Calculated properties

TaVPt4Ni2 (space group C222) / PBEsol+DMFT / electronic specific-heat coefficient γ 17.440 mJ/(mol K²)
La2PdSn3 (space group #8) / r²SCAN / ΔE_hull 64 meV/atom / cohesive energy 4.44 eV atom⁻¹ / total density of states (TDOS) at E_F 0.52 per eV per atom / unenhanced Sommerfeld coefficient γ 7.44 mJ/(mol K²) / ρ 7.66 g cm⁻³ / formation energy E_f calculated with spin–orbit coupling (SOC) -0.817 eV atom⁻¹
Y4SnTe2Se (space group #10) / r2SCAN+rVV10 / ΔE_hull 19 meV/atom / cohesive energy 5.13 eV atom⁻¹ / total density of states (TDOS) at E_F 0.37 per eV per atom / unenhanced Sommerfeld coefficient γ 6.88 mJ/(mol K²) / ρ 5.99 g cm⁻³ / formation energy E_f calculated with spin–orbit coupling (SOC) -1.562 eV atom⁻¹
Ca2Pd6P (space group #12) / r²SCAN / ΔE_hull 82 meV/atom / cohesive energy 4.29 eV atom⁻¹ / total density of states (TDOS) at E_F 0.35 per eV per atom / unenhanced Sommerfeld coefficient γ 7.56 mJ/(mol K²) / ρ 7.96 g cm⁻³